Computed values

Q: What does DFT-PBEsol give for Hf2TiTe3H6 [Cm]?
A: The unit cell volume is 307.4 Å³ and the number of formula units Z is 2.